[r2SCAN] tungsten chromium boride WCrB in Pnma: tungsten 5d occupation number per atom = 4.9, DOS-weighted average of E − E_F over occupied W 5d states = -3.81 eV, chromium 3d occupation number per atom = 5.1, DOS-weighted average of E − E_F over occupied Cr 3d states = -2.90 eV, boron 2p occupation number per atom = 2.6, DOS-weighted average of E − E_F over occupied B 2p states = -4.54 eV
[r2SCAN+U] strontium bismuth manganese oxide Sr₃BiMnO₆ in P2₁/c: elastic tensor component C44 = 50.4 GPa, elastic tensor component C55 = 65.0 GPa, elastic tensor component C66 = 42.4 GPa, elastic tensor component C15 = 1.8 GPa, elastic tensor component C25 = 2.0 GPa, elastic tensor component C35 = 2.5 GPa
[HSE06] tetragonal SnO, Fe diffusing interstitially, +1 charge state, unpaired electrons: 3 (remark: this method missed its lab check): migration energy barrier E_m within the (0 0 1) plane = 0.44 eV
[r2SCAN with HSE06 band edges] BaLa2ZnS5 in I4/mcm, S vacancy, site 4c at 0 0 0 (remark: further charges may be stable): (+/2+) double donor level above the valence band = 2.16 eV, (+/2+) double donor level below the conduction band = 0.17 eV
[r2SCAN] Pd₅GeAs in P4/mmm: elastic tensor component C11 = 212 GPa, elastic tensor component C12 = 150 GPa, elastic tensor component C13 = 143 GPa, elastic tensor component C33 = 199 GPa, elastic tensor component C44 = 53.0 GPa, elastic tensor component C66 = 54.7 GPa
[r2SCAN] YBi(PO₄)₂ in I4̄m2: mean Y on-site force constant = 216 N/m, mean Bi on-site force constant = 204 N/m, mean P on-site force constant = 971 N/m, mean O on-site force constant = 319 N/m
[r2SCAN+U] MgCoSiO₄ olivine, at 600 K: κ_lat = 4.1 W m-1 K-1, isotopically pure κ_ph = 4.2 W m-1 K-1, lattice thermal conductivity κ_L for 100 nm grains = 3.4 W m-1 K-1, lattice heat diffusivity = 1.2 mm²/s, volumetric heat capacity at constant volume = 3.53 MJ/(m³ K), mode-heat-capacity-weighted average anharmonic linewidth as a percentage of frequency = 3.5
[M06-SX] hafnium zirconium oxide Hf₃ZrO₈ in P4̄2m: calculated energy band gap = 6.68 eV
[r2SCAN+rVV10] Pm-3m YMg(100) on Pm-3m BaSnO3(100): closest atomic contact across the interface = 1.88 Å, dipole-induced potential shift at the interface = -0.262 eV
[CHGNet 0.3.0 (machine-learned potential)] Rh-Co compound RhCo₃ in P6̄m2, +1% uniaxial strain along [0001]: strain energy = 0.868 meV atom⁻¹, uniaxial tensile stress (negative in compression) = 2.207 GPa
[HSE06 + spin-orbit coupling] Cu₃NbTe₃S in R3m, holes: 900 K Seebeck coefficient when doped to 1e+18 carriers per cubic centimeter = 536 μV/K, 900 K Seebeck coefficient when doped to 1e+19 carriers per cubic centimeter = 341 μV/K, 900 K Seebeck coefficient when doped to 1e+20 carriers per cubic centimeter = 169 μV/K, 900 K Seebeck coefficient when doped to 1e+21 carriers per cubic centimeter = 94 μV/K
[r2SCAN] Ti2FeNi in P4/mmm: wavelength of the reflectance dip = 490 nm, reflectance at the dip = 48 %
[r2SCAN+rVV10] radium strontium iodide RaSr₃I₈ in R3̄m: hull distance = 52 meV atom⁻¹, E_coh per atom = 3.52 eV per atom, density = 4.37 g/cm³, SOC-corrected formation energy = -1.905 eV per atom
[r2SCAN with HSE06 band edges] MoN/In₂AsP(001) interface (remark: this method failed a lab check: a barrier's change between two contacts on one III–V crystal; this method failed a lab check: a barrier's change between two nitrides or other such compounds on Si or Ge): electron injection barrier = -0.100 eV, hole injection barrier = 0.851 eV
[PBEsol] lanthanum cadmium oxide La₂CdO₄ in Cmce (remark: doubtful): directionally averaged hole effective mass (harmonic mean) = 0.778 m₀
[HSE06] silver bismuth chromium oxide AgBiCr₂O₈ in I4̄: calculated lowest direct bandgap = 2.55 eV, calculated fundamental gap including spin–orbit effects = 2.28 eV, calculated SOC-corrected minimum direct gap = 2.30 eV
[r2SCAN] Bi₂S₆O₂₁ in P1̄: effective mass of electrons at an angle of 13° to the crystallographic b axis = 1.2 m₀, effective mass m_n* for electrons 14° away from the c axis = 4.3 m₀, effective electron mass along a* = 15 m₀
[r2SCAN] SnZr in contact with a-ZrO₂ (remark: a learned potential made the glass): metal work function after separation from the dielectric = 3.574 eV, unrelaxed interfacial separation energy per unit area = 1.836 J/m²
[r2SCAN+rVV10] C₈H₇IO₄ in Fdd2: NN C–H separation = 1.08 Å, NN C–O separation = 1.21 Å, distance between nearest carbon atoms = 1.33 Å, NN C–I separation = 2.08 Å
[r2SCAN with HSE06 band edges] Zr₂Si/Ge(110) interface: electron injection barrier = 0.56 eV, hole injection barrier = 0.09 eV
[r2SCAN+rVV10 with HSE06 band edges] HfO₂(100) [P4₂/nmc]/CdS(110) [F4̄3m] interface: ΔE_v (HfO₂ relative to CdS) = -1.42 eV, ΔE_c (HfO₂ relative to CdS) = 2.77 eV
[r2SCAN+U] perovskite YVO₃ in Pnma: heat of formation = -3.29 eV per atom
[r2SCAN shifted to the HSE06 gap] potassium actinium neptunium oxide K₂AcNpO₆ in P2₁/c: threshold energy for direct absorption of 1 per micrometer = 4.11 eV, calculated absorption onset relative to the band gap = 1.07 eV, threshold energy for direct absorption of 10 per micrometer = 4.27 eV, optical absorption coefficient for vertical transitions at a wavelength of 589 nm = 0.00 per μm, theoretical maximum power conversion efficiency of a 0.5 μm thick solar cell from direct absorption = 0.2 %
[PBEsol+D3(BJ)] Ge₂N₂O in Imm2, +1% biaxial strain in the (100) plane: conduction-band effective mass = 0.33 m₀